Calculations on MnPd₃ [#166] with DFT-HSE06 yield a unit cell volume (hexagonal axes, 12 atoms) of 181.3 Å³.
Calculations on CaRh₆Si₄ [#187] with DFT-r2SCAN yield a unit-cell volume (Z = 1) of 158.3 Å³ and a volume per atom of 14.39 Å³.
With r2SCAN+D3(BJ), we obtain for VGeS4 [I41md] a conventional cell volume (Z = 4) of 447.7 Å³.
Calculations on CrRh₂Ni₉ [#123] with MACE-MPA-0 (machine-learned potential) yield a conventional cell volume of 140.3 Å³, a number of atoms in the cell of 12 and a volume per atom of 11.70 Å³.
With DFT-PBEsol, we obtain for Zr₂NbPd [#123] a volume of the unit cell (4 atoms) of 74.87 Å³ and a volume per atom of 18.72 Å³.
Calculations on Ga₂AlP₂Sb [#44] with DFT-PBEsol yield a cell volume (12 atoms) of 273.0 Å³ and a volume per atom of 22.75 Å³.
Calculations on OsPdAs [#216] with PBEsol+SOC yield a unit cell volume (Z = 4) of 189.0 Å³ and a volume per atom of 15.75 Å³.
Calculations on Be2(BO3)Cl [R-3c] with DFT-r2SCAN yield a volume of the unit cell (hexagonal axes, 42 atoms) of 529.2 Å³ and a volume per atom of 12.60 Å³.